Computed values

Q: What does r2SCAN+rVV10 with HSE06 band edges give for a Te vacancy (VTe) in Mg5Te4Se [P3m1] (1b site (1/3, 2/3, 0.82)) (remark: further charges may be stable)?
A: The transition level ε(2+/0) measured from the VBM is 1.58 eV and the transition level ε(2+/0) measured down from the CBM is 1.13 eV.

Q: What does r2SCAN give for α-tellurium dioxide?
A: The E_hull is 0.0 meV per atom, the cohesive energy of the solid is 3.71 eV/atom, the density ρ is 5.86 g/cc and the formation energy per atom including spin-orbit coupling is -1.037 eV/atom.
Measurements on it find a cohesive energy of 241.8 kcal/mol, a density of 5.9 g/cm³ (paratellurite, single crystal, 293 K) and a formation enthalpy of -77.3 kcal/mol (298 K).

Q: What does r2SCAN+U give for nickel aluminate [Cm]?
A: The cell volume per atom is 9 Å^3/atom.

Q: What does r2SCAN+rVV10 give for KLuMgTe3 [Cmcm]?
A: The minimum Mg–Te interatomic distance is 2.73 Å, the minimum Lu–Te interatomic distance is 3.05 Å and the minimum K–Te interatomic distance is 3.53 Å.

Task: estimate the r2SCAN result for Ca2Ni3PdP4 [P-4m2] (remark: metallic, and in good metals electrons carry most of the heat).
Answer: B/G ratio 2.38, longitudinal sound velocity 6.02 km/s, vt 3.12 km/s, average sound speed v_avg 3.50 km/s, θ_Debye 423 K and lower limit of lattice thermal conductivity 1.1 W m-1 K-1

Task: estimate the r2SCAN+U result for CaFeO2I [C2/m].
Answer: E_hull 28 meV per atom, density ρ 3.98 g/cc and formation energy per atom including spin-orbit coupling -2.061 eV/atom

Task: estimate the r2SCAN result for CoPdPt2 [R3m].
Answer: minimum Co–Pt interatomic distance 2.60 Å and dNN(Pd–Pd) 2.73 Å

Task: estimate the r2SCAN + spin-orbit coupling result for W2CoIr9 [P4/mmm].
Answer: magnetic anisotropy constant K 1.17 MJ/m³ and magnetic anisotropy energy (MAE) 1.2 meV per magnetic atom

Q: What does r2SCAN give for Pd3Cu2 [P4/mmm] (remark: the magnetic order is undecided)?
A: The largest atomic magnetic moment is 0.19 μ_B, the magnetic polarization J is 0.05 T, the magnitude of the spin polarisation of the Fermi-level density of states is 33 % and the ferromagnetic stabilization energy relative to the lowest competing magnetic order is 0.0 meV per magnetic atom.

Q: What does HSE06 give for Sn2GeS3 [C2/c] (on the lattice of Sn2GeSe3)?
A: The calculated band-gap energy is 0.4 eV.

Q: What does PBEsol give for VWMoMn [P-43m]?
A: The average DOS within approximately ±0.4 eV of the Fermi level is 0.621 states/eV per atom and the relative energy vs. F-43m ordering is 2.024 meV per atom.

Task: estimate the r2SCAN result for SrCaAu2 [P4/mmm].
Answer: average atomic basin volume of strontium from Bader analysis 19.5 Å³, average atomic basin volume of calcium from Bader analysis 13.7 Å³ and average atomic basin volume of gold from Bader analysis 34.3 Å³